a-InGaZnO₄, point defect Te_In by HSE06 (remark: this method missed its lab check; a learned potential made the glass) -> SD of vertical charge transition level from E_VBM across defect sites (q: +2 → +1) 0.35 eV, SD of vertical charge transition level from E_VBM across defect sites (q: 0 → +1) 0.33 eV
Al40O60 glass, Na incorporated on the Al site (Na_Al) by HSE06 (remark: this method missed its lab check; a learned potential made the glass) -> SD of vertical charge transition level from E_VBM across defect sites (q: -1 → -2) 0.32 eV
Si42.86N57.14 glass, Sr incorporated on the Si site (Sr_Si) by HSE06 (remark: this method missed its lab check in oxides; a learned potential made the glass) -> SD of vertical charge transition level from E_VBM across defect sites (q: -1 → -2) 0.49 eV
In40O60 glass, Ge incorporated on the In site (Ge_In) by HSE06 (remark: this method missed its lab check; a learned potential made the glass; only 2 of 6 sites gave a value) -> SD of vertical charge transition level from E_VBM across defect sites (q: -1 → 0) 0.25 eV
amorphous La2Si2O7, C on Si's site by HSE06 (remark: this method missed its lab check; a learned potential made the glass) -> SD of vertical charge transition level from E_VBM across defect sites (q: -1 → 0) 1.20 eV, SD of vertical charge transition level from E_VBM across defect sites (q: -1 → -2) 0.47 eV, SD of vertical charge transition level from E_VBM across defect sites (q: -2 → -1) 0.28 eV
Zr16.67Si16.67O66.67 glass, vanadium incorporated on the Zr site by HSE06 (remark: this method missed its lab check; a learned potential made the glass) -> SD of vertical charge transition level from E_VBM across defect sites (q: +1 → 0) 0.45 eV, SD of vertical charge transition level from E_VBM across defect sites (q: 0 → +1) 0.33 eV, SD of vertical charge transition level from E_VBM across defect sites (q: 0 → -1) 0.40 eV, SD of vertical charge transition level from E_VBM across defect sites (q: -1 → 0) 0.37 eV, SD of vertical charge transition level from E_VBM across defect sites (q: -2 → -1) 0.56 eV
Si33.33O66.67 glass, interstitial F (F_i) by HSE06 (remark: this method missed its lab check; a learned potential made the glass; HSE06 spreads holes too much in silica; only 3 of 6 sites gave a value) -> SD of vertical charge transition level from E_VBM across defect sites (q: 0 → -1) 0.56 eV
Al42.86O42.86N14.29 glass, interstitial H (H_i) by HSE06 (remark: this method missed its lab check in oxides; a learned potential made the glass; only 3 of 6 sites gave a value) -> SD of vertical charge transition level from E_VBM across defect sites (q: 0 → -1) 1.23 eV
La18.18Hf18.18O63.64 glass, Nb incorporated on the Hf site (Nb_Hf) by HSE06 (remark: this method missed its lab check; a learned potential made the glass) -> SD of vertical charge transition level from E_VBM across defect sites (q: +1 → 0) 0.08 eV, SD of vertical charge transition level from E_VBM across defect sites (q: 0 → +1) 0.15 eV, SD of vertical charge transition level from E_VBM across defect sites (q: -1 → 0) 0.22 eV
La20Al20O60 glass, N incorporated on the O site (N_O) by HSE06 (remark: this method missed its lab check; a learned potential made the glass; only 2 of 6 sites gave a value) -> SD of vertical charge transition level from E_VBM across defect sites (q: +1 → 0) 2.03 eV
Sc40O60 glass, N incorporated on the O site (N_O) by HSE06 (remark: this method missed its lab check; a learned potential made the glass) -> SD of vertical charge transition level from E_VBM across defect sites (q: 0 → +1) 0.26 eV, SD of vertical charge transition level from E_VBM across defect sites (q: 0 → -1) 0.23 eV, SD of vertical charge transition level from E_VBM across defect sites (q: -1 → 0) 0.15 eV
La40O60 glass, B incorporated on the La site (B_La) by HSE06 (remark: this method missed its lab check; a learned potential made the glass; only 2 of 6 sites gave a value) -> SD of vertical charge transition level from E_VBM across defect sites (q: +1 → 0) 0.03 eV
Te33.33O66.67 glass, interstitial Ag (Ag_i) by HSE06 (remark: this method missed its lab check; a learned potential made the glass) -> SD of vertical charge transition level from E_VBM across defect sites (q: +2 → +1) 0.18 eV, SD of vertical charge transition level from E_VBM across defect sites (q: 0 → +1) 0.72 eV, SD of vertical charge transition level from E_VBM across defect sites (q: 0 → -1) 0.65 eV, SD of vertical charge transition level from E_VBM across defect sites (q: -1 → 0) 0.07 eV
Nb28.57O71.43 glass, interstitial Cl (Cl_i) by HSE06 (remark: this method missed its lab check; a learned potential made the glass) -> SD of vertical charge transition level from E_VBM across defect sites (q: 0 → -1) 0.32 eV, SD of vertical charge transition level from E_VBM across defect sites (q: -1 → 0) 0.11 eV
Hf18.18Si18.18O45.45N18.18 glass, Os incorporated on the Hf site (Os_Hf) by HSE06 (remark: this method missed its lab check in oxides; a learned potential made the glass) -> SD of vertical charge transition level from E_VBM across defect sites (q: +2 → +1) 0.68 eV, SD of vertical charge transition level from E_VBM across defect sites (q: +1 → 0) 0.36 eV, SD of vertical charge transition level from E_VBM across defect sites (q: 0 → +1) 0.19 eV, SD of vertical charge transition level from E_VBM across defect sites (q: 0 → -1) 0.29 eV, SD of vertical charge transition level from E_VBM across defect sites (q: -1 → 0) 0.37 eV, SD of vertical charge transition level from E_VBM across defect sites (q: -1 → -2) 0.48 eV